Simulation summary

| Formula | Space group | Functional | Result |
|---|---|---|---|
| RuBrCl2 | Ama2 | r2SCAN+rVV10 | states at the Fermi level per eV per atom of its element (Ru 4d) 1.43; states at the Fermi level per eV per atom of its element (Br 4p) 0.36; states at the Fermi level per eV per atom of its element (Cl 3p) 0.26 |
| MgNi2Ga5 | Immm | r²SCAN | states at the Fermi level per eV per atom of its element (Ni 3d) 0.36; states at the Fermi level per eV per atom of its element (Ga 4s) 0.058; states at the Fermi level per eV per atom of its element (Ga 4p) 0.27 |
| Ti2PbC | P63/mmc | r²SCAN | states at the Fermi level per eV per atom of its element (Ti 3d) 0.82; states at the Fermi level per eV per atom of its element (Pb 6s) 0.043; states at the Fermi level per eV per atom of its element (Pb 6p) 0.25; states at the Fermi level per eV per atom of its element (C 2p) 0.050 |
| tetragonal Ga4Pd3MgCa2 | P-4m2 | r²SCAN | states at the Fermi level per eV per atom of its element (Ca 3d) 0.44; states at the Fermi level per eV per atom of its element (Pd 4d) 0.25; states at the Fermi level per eV per atom of its element (Ga 4s) 0.059; states at the Fermi level per eV per atom of its element (Ga 4p) 0.70 |